First-principles data

## Al2Pd2NiFeTi2 in P-4m2, No. 115
r²SCAN results
unit-cell volume: 110.7 Å³
number of formula units Z: 1

## ZnYPS in R-3m, No. 166
HSE06+D3 results
conventional cell volume (hexagonal axes, 24 atoms): 525.9 Å³
volume per atom: 21.91 Å³

## NiPdCo in P3m1, No. 156
EAM (force field) results
cell volume V: 37.65 Å³
number of atoms in the cell: 3

## PtNiZn2S4 in P4_2nm, No. 102
r2SCAN+rVV10 results
cell volume: 593.0 Å³
number of atoms in the cell: 32
volume per atom: 18.53 Å³

## sursassite Mn2Al3Si3O14H3
BEEF-vdW results
volume of the unit cell: 473.5 Å³
number of formula units Z: 2
volume per atom: 9.470 Å³

## Pb3Se2Te in Immm, No. 71
GGA-PBEsol results
cell volume: 360.9 Å³
number of atoms in the cell: 12

## YScPdGa in Amm2
r²SCAN results
unit cell volume: 169.2 Å³
number of atoms in the cell: 8

## ScGaIn2N4 in P3m1, No. 156
GGA-PBEsol results
cell volume: 113.2 Å³
number of atoms in the cell: 8

## AlInO3 in R32, No. 155
SevenNet-l3i5+D3(BJ) (machine-learned potential) results
unit cell volume (hexagonal axes): 321.3 Å³
number of formula units Z: 6

## CuMnSe2 in P-4m2
r²SCAN results
unit cell volume (4 atoms): 88.80 Å³
volume per atom: 22.20 Å³

## WSmN3 in Pna2_1, No. 33
HSE results
unit cell volume: 246.0 Å³
number of atoms in the cell: 20

## Sc3GeN in Cmcm, No. 63
r²SCAN results
volume of the conventional unit cell: 334.4 Å³
number of atoms in the cell: 20

## Cd2GeSiN4 in I-42m, No. 121
PET-OMAD-S (machine-learned potential) results
volume of the unit cell: 197.4 Å³
number of formula units Z: 2
volume per atom: 12.34 Å³

## AlIn3Sb4 in P-4m2, No. 115
GGA-PBEsol results
volume of the unit cell: 265.1 Å³
number of formula units Z: 1

## WNb in Cmme, No. 67
PET-OMat-S (machine-learned potential) results
volume of the conventional unit cell (8 atoms): 137.1 Å³

## CuCr5Ge3 in P6_3/mcm, No. 193
GGA-PBE results
conventional cell volume: 237.1 Å³
number of atoms in the cell: 18